First-principles data

Q: What does SevenNet-l3i5 (machine-learned potential) give for hexagonal ScGa₃O₆ (space group No. 187)?
A: The wavenumber of the lowest-lying optical phonon at the Brillouin zone centre (negative if imaginary) is 78.36 cm-1.

Q: What does r2SCAN+D3(BJ) give for 1T-ZrTe₂ (space group No. 164) (+2% uniaxial strain parallel to [11-20])?
A: The wavenumber of the lowest-lying optical phonon at the Brillouin zone centre (negative if imaginary) is 104.1 cm-1.

Q: What does HSE12s give for SrIrGe2 (space group R-3m) (+2.25% biaxial strain in the (0001) plane, other dimensions held)?
A: The wavenumber of the lowest-lying optical phonon at the Brillouin zone centre (negative if imaginary) is 17.03 cm-1.

Q: What does PBEsol give for cubic TiFeCoSi (space group No. 216) (fixed CrFeCoSi cell)?
A: The wavenumber of the lowest-lying optical phonon at the Brillouin zone centre (negative if imaginary) is 273.2 cm-1.